First-principles data

Within r2SCAN, the barium calcium gold silicide BaCaAuSi₃ [Fmmm] is found to have an optical absorption per unit volume of a small spherical particle in water between 400 and 700 nm of 11 μm²/μm³ and an optical absorption per unit volume of a small spherical particle in water between 700 and 1350 nm of 5.8 μm²/μm³.

ZrNbN2 [Pbcm] was studied in r2SCAN, where its optical absorption per unit volume of a small spherical particle in water between 400 and 700 nm equals 12 μm²/μm³ and its optical absorption per unit volume of a small spherical particle in water between 700 and 1350 nm equals 10 μm²/μm³.

Within r2SCAN, Ta2WGe6 [C222] is found to have an optical absorption per unit volume of a small spherical particle in water between 400 and 700 nm of 7.5 μm²/μm³ and an optical absorption per unit volume of a small spherical particle in water between 700 and 1350 nm of 3.5 μm²/μm³.

Within r2SCAN, intermetallic Sr₃Ag₄Au₄ [Immm] is found to have an optical absorption per unit volume of a small spherical particle in water between 400 and 700 nm of 32 μm²/μm³ and an optical absorption per unit volume of a small spherical particle in water between 700 and 1350 nm of 7.8 μm²/μm³.